La<sub>2</sub>GeO<sub>4</sub>(CO<sub>3</sub>) (No. 2) by r²SCAN -> DOS effective mass m<sub>d</sub>* of the conduction band 10 m_0, effective density of states for electrons at T = 300 K 8.2e+20 cm⁻³, energy separation to the next conduction band 0.06 eV, effective hole mass 3.8 m_0, density-of-states mass m<sub>d</sub>* for holes 4.1 m_0, valence-band effective DOS at 300 K 2.1e+20 cm⁻³